Calculated properties

GeSi7 (space group I-42m, No. 121) by DFT-r2SCAN -> cell volume 326.4 Å³, number of formula units Z 2, volume per atom 20.40 Å³
CsCl-type MgRh (space group Pm-3m) by MS2 -> conventional cell volume 29.67 Å³, number of formula units Z 1
B2GeSe5 (space group I4_1/a, No. 88) by r2SCAN+rVV10 -> cell volume (64 atoms) 1726 Å³
CRu3Th (space group Pm-3m, No. 221) by DFT-r2SCAN -> cell volume V (Z = 1) 74.60 Å³
Pd3Rb2Te4 (space group Fddd, No. 70) by rev-vdW-DF2 -> volume of the unit cell 2278 Å³, number of atoms in the cell 72, volume per atom 31.63 Å³
B3InN2Sb2 (space group P-4m2, No. 115) by MS0 -> unit cell volume (8 atoms) 114.7 Å³
EuLi2SiTe4 (space group I-42m, No. 121) by DFT-r2SCAN -> volume of the unit cell 474.2 Å³, number of atoms in the cell 16
Ga2PtZr2 (space group P4/mbm, No. 127) by DFT-r2SCAN -> conventional cell volume (10 atoms) 178.2 Å³
B19 AuTi martensite by EAM (force field) -> conventional cell volume (4 atoms) 71.69 Å³, volume per atom 17.92 Å³
NiNb7S16 (space group P2/m) by r2SCAN+rVV10 -> cell volume V 917.8 Å³, number of formula units Z 2
Nb2PtAu (space group P4/mmm) by rSCAN -> cell volume (4 atoms) 66.95 Å³
Co (space group P6/mmm) by DFT-r2SCAN -> unit cell volume 32.40 Å³, number of atoms in the cell 3, volume per atom 10.80 Å³
half-Heusler NiSbSc by r2SCAN+rVV10 -> cell volume 222.1 Å³, number of formula units Z 4, volume per atom 18.51 Å³
LiNbO5Pb2 (space group P4mm, No. 99) by DFT-r2SCAN -> unit cell volume 139.3 Å³, number of atoms in the cell 9
Y8FeGa2 (space group C2/m) by r2SCAN+rVV10 -> volume of the unit cell (Z = 2) 571.2 Å³
Rb2HOBr (space group P21/m) by r2SCAN+D3(BJ)-ATM -> volume of the unit cell 258.2 Å³, number of formula units Z 2
Al14SiZn (space group Amm2, No. 38) by DFT-r2SCAN -> conventional cell volume (32 atoms) 504.0 Å³
CuGa3K2Se6 (space group C2/c, No. 15) by DFT-r2SCAN -> volume of the unit cell (96 atoms) 2529 Å³
half-Heusler HfPdSn (space group F-43m, No. 216) by DFT-r2SCAN -> unit-cell volume (12 atoms) 252.2 Å³
Al5As2NP2 (space group R3m, No. 160) by DFT-PBEsol -> cell volume V (hexagonal axes, 30 atoms) 577.4 Å³
Br5Li3Tl2 (space group C2/m, No. 12) by MACE-MPA-0 (machine-learned potential) -> cell volume V 585.1 Å³, number of atoms in the cell 20
InMgNiRh (space group F-43m, No. 216) by DFT-r2SCAN -> volume of the conventional unit cell (16 atoms) 240.5 Å³, volume per atom 15.03 Å³
LiBaTeF (space group P4/nmm) by DFT-HSE06 -> unit-cell volume (Z = 2) 197.5 Å³
As4Ru (space group P-1, No. 2) by DFT-r2SCAN -> cell volume (Z = 3) 285.7 Å³
Rb2NaMoOF5 (space group Fmm2) by r2SCAN+U -> cell volume V 633.6 Å³, number of formula units Z 4, volume per atom 15.84 Å³
B7P3As2Sb2 (space group R3m) by DFT-PBEsol -> unit cell volume (hexagonal axes, 42 atoms) 582.1 Å³
CaSe2 (space group C2/c) by DFT-PBEsol -> volume of the unit cell (Z = 4) 297.2 Å³
CaIn6Sc (space group P4/mmm, No. 123) by DFT-r2SCAN -> volume of the conventional unit cell (Z = 1) 192.5 Å³
CuGaS2 (space group Ama2, No. 40) by DFT-r2SCAN -> unit-cell volume (32 atoms) 597.7 Å³
Br3Cs (space group Pnma, No. 62) by DFT-PBEsol -> unit cell volume (16 atoms) 615.8 Å³
Al6Pt (space group C2/m, No. 12) by DFT-HSE06 -> volume of the conventional unit cell 218.1 Å³, number of formula units Z 2
cubic perovskite O3PbSn (space group Pm-3m, No. 221) by DFT (LDA) -> unit cell volume (Z = 1) 66.00 Å³